Calculated properties

H incorporated on the N site (HN) in amorphous Al0.5N0.5 (site-averaged, electron reservoir at the VBM and atomic reservoirs of H2 and N2 molecules) was studied in HSE06 (remark: this method failed its lab check in oxides; a learned potential made the glass), where its formation energy of the +2 charge state equals -0.08 eV, its formation energy of the +1 charge state equals 1.98 eV and its formation energy of the 0 charge state equals 3.57 eV.
Ta incorporated on the Zr site (TaZr) in amorphous Zr0.1818Al0.1818O0.6364 (site average, Fermi energy at the valence band edge, referenced to body-centred cubic Ta and hexagonal ω-Zr) was studied in r²SCAN (remark: the same calculation in HSE06 failed its lab check; a learned potential made the glass), where its formation energy of the +1 charge state equals -0.44 eV, its formation energy of the 0 charge state equals 3.10 eV and its formation energy of the -1 charge state equals 7.08 eV.